Calculated properties

At the hybrid DFT (HSE06) level, the Al$_\text{Ga}$–V$_\text{Zn}$ complex in monoclinic IGZO [P2/m] (chemically ordered alloy) (remark: Al_Ga–v_Zn can rearrange into a lower defect) shows a metastable charge-state transition level (-/2-) referenced to the VBM of 1.09 eV and a metastable charge-state transition level (-/2-) under the CBM of 1.89 eV.
According to DFT (r2SCAN), the Mg$_\text{Hf}$–Si$_\text{Hf}$ complex in orthorhombic hafnium oxide [Pca2$_1$] has a metastable charge-state transition level (-/2-) referenced to the VBM of 0.66 eV.
According to DFT (r2SCAN), the P$_\text{Si}$–P$_\text{Si}$ complex in beta-silicon nitride has a metastable charge-state transition level (2+/+) referenced to the VBM of 2.81 eV, a metastable charge-state transition level (+/0) referenced to the VBM of 1.64 eV, a metastable charge-state transition level (0/-) referenced to the VBM of 4.13 eV and a metastable charge-state transition level (-/2-) referenced to the VBM of 3.70 eV.
According to DFT (r2SCAN), the S$_\text{O}$–Li$_\text{i}$ complex in low quartz (silica) (remark: the host may rearrange around S_O–Li_i(0); the host may rearrange around S_O–Li_i(-1)) has a metastable charge-state transition level (0/-) referenced to the VBM of 4.69 eV.
At the hybrid DFT (HSE06) level, the C$_\text{P}$–V$_\text{In}$ complex in zinc-blende indium phosphide [F-43m] (remark: C_P–v_In(+3) can rearrange into a lower defect; C_P–v_In can rearrange into a lower defect) shows a metastable charge-state transition level (3+/2+) referenced to the VBM of 0.24 eV and a metastable charge-state transition level (3+/2+) under the CBM of 1.12 eV.
At the DFT (r2SCAN) level, the N$_\text{O}$–Nb$_\text{Zr}$ complex in monoclinic zirconia [P2$_1$/c] shows a metastable charge-state transition level (4+/3+) referenced to the VBM of 0.50 eV, a metastable charge-state transition level (3+/2+) referenced to the VBM of 0.88 eV, a metastable charge-state transition level (2+/+) referenced to the VBM of 0.85 eV and a metastable charge-state transition level (+/0) referenced to the VBM of 0.58 eV.
At the DFT (r2SCAN) level, the N$_\text{O}$–H$_\text{i}$ complex in tetragonal germanium dioxide shows a metastable charge-state transition level (2+/+) referenced to the VBM of -0.99 eV.
According to hybrid DFT (HSE06), the Sn$_\text{Ga}$–H$_\text{i}$ complex in ZB gallium arsenide has a metastable charge-state transition level (2+/+) referenced to the VBM of 0.79 eV, a metastable charge-state transition level (2+/+) under the CBM of 0.56 eV, a metastable charge-state transition level (+/0) referenced to the VBM of 0.08 eV and a metastable charge-state transition level (+/0) under the CBM of 1.26 eV.
According to hybrid DFT (HSE06), the Ge$_\text{In}$–N$_\text{O}$ complex in bixbyite indium oxide has a metastable charge-state transition level (+/0) referenced to the VBM of 1.56 eV and a metastable charge-state transition level (+/0) under the CBM of 1.04 eV.
According to hybrid DFT (HSE06), the Cl$_\text{O}$–Ga$_\text{Al}$ complex in corundum (alumina) has a metastable charge-state transition level (+/0) referenced to the VBM of 6.81 eV, a metastable charge-state transition level (+/0) under the CBM of 1.30 eV, a metastable charge-state transition level (0/-) referenced to the VBM of 6.42 eV and a metastable charge-state transition level (0/-) under the CBM of 1.69 eV.
At the DFT (r2SCAN) level, the N$_\text{O}$–Si$_\text{Hf}$ complex in zircon-type hafnium silicate shows a metastable charge-state transition level (3+/2+) referenced to the VBM of 1.05 eV and a metastable charge-state transition level (2+/+) referenced to the VBM of 1.07 eV.
At the DFT (r2SCAN) level, the P$_\text{N}$–P$_\text{N}$ complex in wurtzite gallium nitride [P6$_3$mc] shows a metastable charge-state transition level (2+/+) referenced to the VBM of 0.19 eV and a metastable charge-state transition level (+/0) referenced to the VBM of 0.39 eV.
At the PBE0 level, the Mg$_\text{Sc}$–Zr$_\text{Sc}$ complex in cubic scandium oxide [Ia-3] shows a metastable charge-state transition level (0/-) referenced to the VBM of 5.84 eV and a metastable charge-state transition level (-/2-) referenced to the VBM of 5.78 eV.